Computed values

| Crystal | Space group | Method | Result |
|---|---|---|---|
| La2SI2 | No. 166 | rev-vdW-DF2 | single-layer E_vac − E_VBM (E_vac − EF for a metal) 4.13 eV; isolated-layer net areal moment density m/A 0 μB per nm²; calculated band gap increase from bulk to freestanding monolayer 0.00 eV; work function difference ΔΦ between the two faces of a free-standing layer 0.00 eV |
| Ta3Te2 | No. 139 | rev-vdW-DF2 | single-layer E_vac − E_VBM (E_vac − EF for a metal) 3.91 eV; work function difference ΔΦ between the two faces of a free-standing layer 0.00 eV; calculated band gap increase from bulk to freestanding monolayer 0.00 eV; isolated-layer net areal moment density m/A 0 μB per nm² |